{"formula": "ordered Mg₀.₅Hg₀.₅SnP₂", "sg": "I4̄", "xc": "r2SCAN+rVV10", "shortest Sn–P distance [angstrom]": 2.51, "shortest Mg–P distance [angstrom]": 2.53, "shortest Hg–P distance [angstrom]": 2.56}
{"formula": "VHgAgO₄", "sg": "C2", "xc": "r2SCAN", "shortest V–O distance [angstrom]": 1.68, "shortest Hg–O distance [angstrom]": 2.03, "shortest Ag–O distance [angstrom]": 2.31}
{"formula": "InRhPt₂", "sg": "I4/mmm", "xc": "r2SCAN", "shortest Pt–In distance [angstrom]": 2.82, "shortest Pt–Rh distance [angstrom]": 2.82}
{"formula": "LaPaS3", "sg": "Pnma", "xc": "r2SCAN", "shortest Pa–S distance [angstrom]": 2.81, "shortest La–S distance [angstrom]": 2.89}
{"formula": "Ni₂Ba₂RbF₉", "sg": "R3m", "xc": "r2SCAN+U", "shortest Ni–F distance [angstrom]": 1.95, "shortest Ba–F distance [angstrom]": 2.68, "shortest Rb–F distance [angstrom]": 2.85}
{"formula": "C₂₂H₂₂CuN₈O₄", "sg": "P1̄", "xc": "r2SCAN+rVV10", "shortest N–H distance [angstrom]": 1.02, "shortest C–H distance [angstrom]": 1.08, "shortest C–N distance [angstrom]": 1.30, "shortest C–O distance [angstrom]": 1.35, "dNN(C–C) [angstrom]": 1.38, "shortest Cu–N distance [angstrom]": 1.94}
{"formula": "Ir₂Ni₁₅Y₂", "sg": "R3̄m", "xc": "r2SCAN", "dNN(Ni–Ni) [angstrom]": 2.38, "dNN(Ir–Ir) [angstrom]": 2.50, "shortest Y–Ir distance [angstrom]": 2.93}
{"formula": "InBi₃O₆", "sg": "R3̄", "xc": "r2SCAN", "shortest Bi–O distance [angstrom]": 2.14, "shortest In–O distance [angstrom]": 2.18}
{"formula": "InCu₅Th", "sg": "Pnma", "xc": "r2SCAN", "dNN(Cu–Cu) [angstrom]": 2.49, "shortest Cu–In distance [angstrom]": 2.68, "shortest Th–Cu distance [angstrom]": 2.90}
{"formula": "LiMnPa2Se6", "sg": "R3", "xc": "r2SCAN+rVV10", "shortest Mn–Se distance [angstrom]": 2.67, "shortest Li–Se distance [angstrom]": 2.68, "shortest Pa–Se distance [angstrom]": 2.77}
{"formula": "RbH₂Cl₈", "sg": "C2/m", "xc": "r2SCAN+rVV10", "shortest H–Cl distance [angstrom]": 1.29, "dNN(Cl–Cl) [angstrom]": 2.06, "shortest Rb–Cl distance [angstrom]": 3.20}
{"formula": "Cs₅Br₄F", "sg": "I4", "xc": "r2SCAN+rVV10", "shortest Cs–F distance [angstrom]": 2.88, "shortest Cs–Br distance [angstrom]": 3.48}
{"formula": "Cu2MgSbS4", "sg": "I-42m", "xc": "r2SCAN", "shortest Cu–S distance [angstrom]": 2.31, "shortest Mg–S distance [angstrom]": 2.45, "shortest Sb–S distance [angstrom]": 2.55}
{"formula": "Bi₂ZnCa", "sg": "P4/nmm", "xc": "r2SCAN+rVV10", "shortest Zn–Bi distance [angstrom]": 2.86, "dNN(Bi–Bi) [angstrom]": 3.16, "shortest Ca–Bi distance [angstrom]": 3.33}
{"formula": "rubidium germanium bromide (RbGeBr₃)", "sg": "Pna2₁", "xc": "r2SCAN+rVV10", "shortest Ge–Br distance [angstrom]": 2.53, "shortest Rb–Br distance [angstrom]": 3.48}
{"formula": "Au₈Ni₄Sr", "sg": "I4/mmm", "xc": "r2SCAN", "dNN(Ni–Ni) [angstrom]": 2.62, "shortest Ni–Au distance [angstrom]": 2.64, "shortest Sr–Au distance [angstrom]": 3.08}